Calculated properties

Crystal  Space group  Functional  Result
MgCdI4  P2/m  LDA  unit cell volume 197.6 Å³; number of atoms in the cell 6; volume per atom 32.93 Å³
TaB  Cmcm  rev-vdW-DF2  unit cell volume (Z = 4) 89.85 Å³